DFT results

Formula, Space group, Method, Result
InGa2AlAs4, "Amm2, #38", HSE06, volume of the unit cell 386.0 Å³; number of atoms in the cell 16
Mg4Pt2AgPd5, "C2/m, #12", MACE-MPA-0 (machine-learned potential), volume of the unit cell 386.7 Å³; number of atoms in the cell 24
TaMoN, "P4/nmm, #129", r2SCAN+rVV10, volume of the unit cell (6 atoms) 73.50 Å³
rock-salt SrS, Fm-3m, LDA, volume of the unit cell (8 atoms) 205.7 Å³
Ga8Te2Se3S3, P3m1, PBEsol+D3(BJ), volume of the unit cell 373.0 Å³; number of formula units Z 1
La2FeGaO6, "P21/c, #14", r2SCAN+U, volume of the unit cell 241.2 Å³; number of formula units Z 2; volume per atom 12.06 Å³
ScCu4In, "F-43m, #216", OFR2, volume of the unit cell (Z = 4) 340.7 Å³
barium zincate, "P3121, #152", r2SCAN+rVV10, volume of the unit cell (12 atoms) 199.0 Å³